WMo2CoRu (Fmm2); r²SCAN+rVV10 (remark: doubtful: the cell and its end members may not have kept one structure); mixing enthalpy with respect to I4mm WMo₂Co₂ and I4mm WMo₂Ru₂: 27.74 meV/atom